Computed values

formula & space group & case & experiment & method & remark & result \\
\hline
triclinic C$_8$H$_7$N$_3$O$_4$ & P$\bar{1}$ & - & - & r2SCAN+rVV10 & - & bulk over shear modulus 2.36; longitudinal sound speed 4.19 km/s; transverse sound speed 2.18 km/s; mean sound speed 2.44 km/s; Debye temperature 346 K; minimum lattice thermal conductivity 1.1 W/(m K) \\
trigonal F$_6$GePd & P$\bar{3}$1c & - & - & HSE06 hybrid DFT & - & computed band gap 4.32 eV \\
rhodium silicide (110) [P2$_1$3]/scandium(III) telluride (001) [Fddd] interface & - & - & - & r2SCAN+rVV10 & - & shortest distance across 2.52 Å; interface dipole 0.537 eV \\
orthorhombic Al$_2$IrSc & Cmcm & - & - & r2SCAN meta-GGA & - & elastic constant (C11) 202 GPa; elastic constant (C12) 84.5 GPa; elastic constant (C13) 114 GPa; elastic constant (C22) 190 GPa; elastic constant (C23) 85.1 GPa; elastic constant (C33) 152 GPa \\
hexagonal FeP$_2$Ta$_6$ & P$\bar{6}$2m & +1.12% [1$\bar{1}$00]/[11$\bar{2}$0] shear strain & - & HSE12s+SOC & - & density of states within about 0.2 eV of the Fermi level 0.558 states/eV per atom; energy relative to the unstrained cell 0.626 meV/atom; shear stress 1.214 GPa \\
triclinic Cl$_8$H$_2$PdTl & P$\bar{1}$ & - & - & r2SCAN+rVV10 & - & electron density of states mass 9.6 m_e; effective density of conduction states at 300 K 7.5e+20 per cm³; distance to the next conduction band of its spin 0.00 eV; hole density of states mass 17 m_e; effective density of valence states at 300 K 1.8e+21 per cm³; distance to the next valence band of its spin 0.49 eV \\
monoclinic Cl$_6$Pb$_2$V & C2/m & - & - & r2SCAN+rVV10 & without LO-TO splitting & top optical phonon 268 cm⁻¹ \\
FeSc3O6 & P-1 & - & - & r2SCAN+U & - & density 4.13 g/cm³; energy above competing phases 23 meV/atom \\
non-crystalline Si$_{0.43}$C$_{0.36}$H$_{0.21}$ (2.448 g/cc) & - & - & - & r2SCAN meta-GGA & a learned potential made the glass & static dielectric constant 10.705 \\
rhombohedral Co$_4$Ga$_3$Ge & R3 & - & - & r2SCAN+DMFT at 600 K with a fixed double counting & - & magnetic ions' share of the states at the poorer edge of the gap by DMFT, taken as 0 if there is no gap or a wide band sets it 0.00 %; mean lasting moment of the Co atoms by DMFT 0.29 μB \\
orthorhombic BaCu$_2$SnTe$_4$ & I222 & - & - & r2SCAN+rVV10 & - & computed band gap 0.00 eV \\
monoclinic CeKS$_4$Si & P2$_1$/m & - & CeKS4Si (monoclinic, P21): density 3.176 g/cm³ (single crystal, from X-ray cell) & r2SCAN+rVV10 & - & energy above hull 0.0 meV/atom; cohesive energy 4.85 eV/atom; density 3.19 g/cm³ \\
tetragonal Cu$_4$Sc$_3$ & I4/mmm & (001)-plane biaxial strain: +0.8% & - & DFT (PBEsol) & - & density of states within about 0.2 eV of the Fermi level 0.725 states/eV per atom; spin polarisation near the Fermi level 37.67 %; largest spin moment on one atom 0.204 μB; energy relative to the unstrained cell 0.807 meV/atom; mean in-plane stress, positive in tension 0.932 GPa \\
vertical boron nitride/hafnium diselenide heterostructure of monolayers & - & - & - & r2SCAN+rVV10 & - & binding energy 14.9 meV/Å²; spacing 3.49 Å; interface dipole -0.142 eV \\
monoclinic O$_8$SnTa$_2$Ti & P2/m & under an applied pressure of 7.5 GPa & - & r2SCAN meta-GGA & - & lattice constant a 4.743 Å; lattice constant b 3.041 Å; lattice constant c 9.435 Å; density 8.012 g/cm³; mean distance to the nearest neighbour 1.985 Å; mean distance from the Sn site to its 6 nearest neighbours 2.043 Å \\
rhombohedral HgSe$_2$Te$_3$Zn$_4$ & R3m & -2.4% uniaxial deformation along [11$\bar{2}$0] & - & HSE06 hybrid DFT & - & computed band gap 0.51 eV \\
K2Ba6Cr2ZrTiRu4O24 & C2/m & - & - & r2SCAN meta-GGA & - & magnetisation with spins free to turn 0.08 T; net moment per magnetic atom with spins free to turn 0.58 μB \\
monoclinic Bi$_2$CaO$_4$ & C2/m & evaluated at temperature T = 600 K & - & r2SCAN+rVV10 & - & median speed (heat carriers along the best direction) 2.0 km/s; median lifetime (heat carriers along the best direction) 2.2 ps \\
tetragonal MnPd$_{12}$Sb$_3$ & P4/mmm & - & - & r2SCAN meta-GGA & - & mean Bader basin volume (Mn) 11.3 Å³; mean Bader basin volume (Pd) 16.0 Å³; mean Bader basin volume (Sb) 17.0 Å³ \\
P63/mmc Ti(10-11) on I-42d CdSiAs2(110) & - & - & - & r2SCAN+rVV10 with HSE06 band edges & this method failed a lab check: a barrier's change between two metals on one substrate & electron barrier 0.82 eV; hole barrier 0.64 eV \\
monoclinic CaLa$_2$O$_6$Pt & P2$_1$/c & - & - & r2SCAN meta-GGA & - & cohesive energy with spin-orbit coupling 5.99 eV/atom \\
amorphous LaAlO3 & - & F on O's site, mean over sites & - & HSE06 hybrid DFT & this method missed its lab check; a learned potential made the glass; only 2 of 6 sites gave a value & vertical level above valence band (charge 0 to +1) 2.90 eV; vertical level below conduction band (charge 0 to +1) 2.35 eV \\
cubic NiSbY & F$\bar{4}$3m & - & - & r2SCAN meta-GGA & - & highest phonon frequency 211 cm-1; highest longitudinal phonon frequency at gamma 210 cm-1; mean phonon frequency 151 cm-1; Debye temperature of the mean phonon frequency 289 K; widest phonon gap 7 cm-1; zero point energy 28.0 meV/atom \\
tetragonal GePtSn$_2$Sr & I4mm & - & - & HSEsol & - & density of states within about 0.4 eV of the Fermi level 0.235 states/eV per atom \\
tetragonal LaO$_4$RbZr & P$\bar{4}$2$_1$m & - & - & r2SCAN meta-GGA & - & shear modulus 38 GPa; Young's modulus 99 GPa \\
Rb2In2(Te4O10)(TeO3)2 & P-1 & Te on In's site, site 1f at 0.5 0 0.5 & - & r2SCAN with HSE06 band edges & further charges may be stable & transition level above valence band (+3/+1) 1.40 eV; transition level below conduction band (+3/+1) 2.91 eV \\
tetragonal BiCaSc & P4/nmm & - & - & r2SCAN+rVV10 & - & shear modulus 31.0 GPa; Young's modulus 76.4 GPa; Poisson ratio 0.23; density 5.74 g/cm³; hydrostatic bulk modulus 47.2 GPa; universal anisotropy index 0.25 \\
rhombohedral ferrous sulphite & R$\bar{3}$ & - & - & r2SCAN+U & - & Curie Weiss temperature -6.3 K \\
orthorhombic InLuMnSe$_3$ & Cmcm & - & - & r2SCAN+rVV10 & - & energy above hull 64 meV/atom; cohesive energy 4.36 eV/atom; density 6.30 g/cm³ \\
triclinic Ag$_5$Zn$_2$ & P$\bar{1}$ & - & - & PET-OMat-S (machine-learned potential) & - & volume 17.0 Å³ per atom \\
monoclinic AsFe$_2$P & P2$_1$/m & double counting: fixed, kelvin: 600 & - & PBEsol+DMFT at 600 K with a fixed double counting & - & magnetic ions' share of the states at the poorer edge of the gap by DMFT, taken as 0 if there is no gap or a wide band sets it 0.00 % \\
trigonal BeHg$_2$SeTe$_2$ & P3m1 & - & - & PET-OMat-S (machine-learned potential) & without LO-TO splitting & top optical phonon 463 cm⁻¹ \\